Calculated properties

According to DFT (PBEsol), Sc2AlN3 (P-3m1, trigonal) has a cell volume V of 61.42 Å³ and a number of atoms in the cell of 6.

According to AM05, TiNbMoCu (F-43m) has a cell volume V of 242.1 Å³ and a number of formula units Z of 4.

According to rev-vdW-DF2, InGaSe2 (P3m1, trigonal) has a cell volume V (4 atoms) of 122.2 Å³.

At the DFT (PBEsol) level, LuAg4 (I4/m, tetragonal) shows a cell volume V of 180.4 Å³ and a number of atoms in the cell of 10.

According to DFT (PBEsol), Hf3MoN4 (C2/m, monoclinic) has a cell volume V (16 atoms) of 175.2 Å³.

At the r2SCAN meta-GGA level, KMn5S8 (P-1, triclinic) shows a cell volume V of 274.1 Å³, a number of atoms in the cell of 14 and a volume per atom of 19.58 Å³.

At the r2SCAN meta-GGA level, BaSr2Ca3Mg6 (C2/m, monoclinic) shows a cell volume V of 837.5 Å³ and a number of atoms in the cell of 24.

At the SevenNet-l3i5 (machine-learned potential) level, LaAuAl (P63/mmc, hexagonal) shows a cell volume V of 148.9 Å³ and a number of formula units Z of 2.

According to PET-OMat-S (machine-learned potential), Cu2AsCl (P3m1, trigonal) has a cell volume V (4 atoms) of 70.69 Å³.

According to MACE-MPA-0 (machine-learned potential), K2RbNbO4 (I-4, tetragonal) has a cell volume V (16 atoms) of 373.3 Å³.

According to DFT (PBEsol), Rb2SCl4I2 (I4/mmm, tetragonal) has a cell volume V (Z = 2) of 547.1 Å³ and a volume per atom of 30.39 Å³.

According to DFT-LDA, In4PAs3 (Cmm2, orthorhombic) has a cell volume V of 862.2 Å³ and a number of formula units Z of 4.

According to LAK, RuIrGa2 (P4/mmm, tetragonal) has a cell volume V of 56.23 Å³ and a number of atoms in the cell of 4.

At the PET-OMat-S (machine-learned potential) level, Ti3Al2N5 (C2/m) shows a cell volume V of 184.2 Å³, a number of atoms in the cell of 20 and a volume per atom of 9.210 Å³.

According to MACE-MPA-0 (machine-learned potential), Cr2Rh3 (I4/mmm) has a cell volume V of 134.3 Å³ and a number of formula units Z of 2.

According to r2SCAN+D3(BJ), YHTeSe (Pm, monoclinic) has a cell volume V (8 atoms) of 216.2 Å³.